Calculated properties

1. InGa₂AlO₆ (R3, No. 146): revPBE+D3(BJ) cell volume (hexagonal axes, 30 atoms) 307.4 Å³, volume per atom 10.25 Å³
2. C₁₆H₁₄BrCuN₂O (P-1, No. 2): r2SCAN+rVV10 cell volume (70 atoms) 703.5 Å³